Computed values

| compound | symmetry | functional | remark | result |
|---|---|---|---|---|
| Zn₂Mn₃O₈ | P4₃32 | r2SCAN+U | - | unit cell volume (Z = 4) 548.1 Å³; volume per atom 10.54 Å³ |
| Co3CuAl2 | P4mm | DFT-r2SCAN | doubtful | cell volume V 69.90 Å³; number of formula units Z 1; volume per atom 11.65 Å³ |
| PbBiO2I | I4mm | r2SCAN+rVV10 | - | unit cell volume (10 atoms) 220.9 Å³; volume per atom 22.09 Å³ |
| AuSi3C4As | P3m1 | DFT-r2SCAN | - | unit cell volume (9 atoms) 107.3 Å³; volume per atom 11.92 Å³ |